DFT results

With r2SCAN meta-GGA, we obtain for Ca3Pd2As4 (space group C2/m) an energy above the hull (EAH) of 32 meV atom⁻¹, a cohesion energy of 3.88 eV/atom, a total DOS at the Fermi energy of 0.37 per eV per atom, a bare electronic specific heat coefficient γ of 7.74 mJ/(mol K²) and a mass density of 5.40 g/cm^3.
With r2SCAN meta-GGA, we obtain for L21 HoAg2In an energy above the hull (EAH) of 0.0 meV atom⁻¹, a total DOS at the Fermi energy of 0.33 per eV per atom, a bare electronic specific heat coefficient γ of 3.08 mJ/(mol K²) and a mass density of 9.97 g/cm^3.
With r2SCAN meta-GGA, we obtain for La6Rh3Zn (space group P21/m) an energy above the hull (EAH) of 41 meV atom⁻¹, a cohesion energy of 4.70 eV/atom, a total DOS at the Fermi energy of 0.80 per eV per atom, a bare electronic specific heat coefficient γ of 18.8 mJ/(mol K²) and a mass density of 6.72 g/cm^3.
With r2SCAN meta-GGA, we obtain for YIr4Sn6 (space group I-42m) an energy above the hull (EAH) of 13 meV atom⁻¹, a cohesion energy of 5.20 eV/atom, a total DOS at the Fermi energy of 0.32 per eV per atom, a bare electronic specific heat coefficient γ of 8.4 mJ/(mol K²), a mass density of 11.04 g/cm^3 and a formation energy per atom including spin-orbit coupling of -0.434 eV/atom.
Calculations on La5Ir2Sb (space group I4/mcm) with r2SCAN meta-GGA yield an energy above the hull (EAH) of 23 meV atom⁻¹, a cohesion energy of 5.45 eV/atom, a total DOS at the Fermi energy of 0.78 per eV per atom, a bare electronic specific heat coefficient γ of 14.64 mJ/(mol K²), a mass density of 8.55 g/cm^3 and a formation energy per atom including spin-orbit coupling of -0.885 eV/atom.
Calculations on ZrTaMo (space group Imma) with r2SCAN meta-GGA yield an energy above the hull (EAH) of 30 meV atom⁻¹, a cohesion energy of 6.53 eV/atom, a total DOS at the Fermi energy of 0.99 per eV per atom, a bare electronic specific heat coefficient γ of 7.02 mJ/(mol K²), a mass density of 10.62 g/cm^3 and a formation energy per atom including spin-orbit coupling of -0.107 eV/atom.
Calculations on Sc6Zr2Ti (space group P42/mnm) with r2SCAN meta-GGA yield an energy above the hull (EAH) of 88 meV atom⁻¹, a cohesion energy of 4.39 eV/atom, a total DOS at the Fermi energy of 1.12 per eV per atom, a bare electronic specific heat coefficient γ of 23.76 mJ/(mol K²) and a mass density of 3.90 g/cm^3.
With r2SCAN meta-GGA, we obtain for Ru2ZnGe (space group Fm-3m) an energy above the hull (EAH) of 45 meV atom⁻¹, a cohesion energy of 4.63 eV/atom, a total DOS at the Fermi energy of 0.85 per eV per atom, a bare electronic specific heat coefficient γ of 8.04 mJ/(mol K²) and a mass density of 10.59 g/cm^3.
Calculations on Ba5Sn3 (space group I4/mcm) with r2SCAN meta-GGA yield an energy above the hull (EAH) of 16 meV atom⁻¹, a cohesion energy of 3.27 eV/atom, a total DOS at the Fermi energy of 0.21 per eV per atom, a bare electronic specific heat coefficient γ of 3.92 mJ/(mol K²), a mass density of 4.90 g/cm^3 and a formation energy per atom including spin-orbit coupling of -0.776 eV/atom.
With r2SCAN meta-GGA, we obtain for Ta4Ru (space group I4/m) an energy above the hull (EAH) of 8 meV atom⁻¹, a cohesion energy of 7.88 eV/atom, a total DOS at the Fermi energy of 0.57 per eV per atom, a bare electronic specific heat coefficient γ of 6.70 mJ/(mol K²), a mass density of 16.1 g/cm^3 and a formation energy per atom including spin-orbit coupling of -0.263 eV/atom.
Calculations on Ir4Al8B (space group I41/acd) with r2SCAN meta-GGA yield an energy above the hull (EAH) of 0.0 meV atom⁻¹, a cohesion energy of 5.71 eV/atom, a total DOS at the Fermi energy of 0.32 per eV per atom, a bare electronic specific heat coefficient γ of 9.8 mJ/(mol K²), a mass density of 8.68 g/cm^3 and a formation energy per atom including spin-orbit coupling of -0.819 eV/atom.
With r2SCAN meta-GGA, we obtain for La3Rh2B2N3 (space group I4/mmm) an energy above the hull (EAH) of 0.0 meV atom⁻¹, a cohesion energy of 6.25 eV/atom, a total DOS at the Fermi energy of 0.20 per eV per atom, a bare electronic specific heat coefficient γ of 4.8 mJ/(mol K²) and a mass density of 7.61 g/cm^3.